Al3 N3 Sc4 Y2 (space group C2/c); DFT-r2SCAN; unit cell volume (Z = 4) 806.9 Å³
Ba1 La7 Mg5 Nb3 O24 (space group Cm); DFT-r2SCAN; unit cell volume (Z = 2) 1018 Å³